DFT results

Q: What does r2SCAN+rVV10 give for NiCu$_{2}$GeP$_{4}$ (P2$_{1}$)?
A: The unit cell volume is 1240 Å³ and the number of atoms in the cell is 80.

Task: estimate the r2SCAN+rVV10 result for La$_{4}$CuTe$_{3}$ (Cmmm).
Answer: volume of the unit cell (Z = 2) 519.5 Å³

Q: What does MACE-MPA-0 (machine-learned potential) give for ordered Mg$_{0.5}$Hg$_{0.5}$Se$_{0.5}$Te$_{0.5}$ (P3m1)?
A: The cell volume is 130.8 Å³ and the number of atoms in the cell is 4.

Task: estimate the HSE12 result for ordered LaLiSi$_{0.25}$Ge$_{0.75}$ (C2).
Answer: cell volume (24 atoms) 568.9 Å³ and volume per atom 23.71 Å³

Task: estimate the DFT (r2SCAN) result for YS$_{2}$ (yttrium disulfide) (P2$_{1}$/c).
Answer: cell volume V 242.5 Å³, number of formula units Z 4 and volume per atom 20.21 Å³

Task: estimate the DFT (r2SCAN) result for YNbF$_{6}$ (R$\bar{3}$m).
Answer: unit cell volume (hexagonal axes, 144 atoms) 2388 Å³

Q: What does DFT (r2SCAN) give for Bi$_{2}$TiO$_{5}$ (Cmc2$_{1}$)?
A: The volume of the conventional unit cell is 482.2 Å³ and the number of atoms in the cell is 32.

Task: estimate the r2SCAN+rVV10 result for BaAs$_{2}$O$_{6}$ (C2).
Answer: cell volume (54 atoms) 785.2 Å³ and volume per atom 14.54 Å³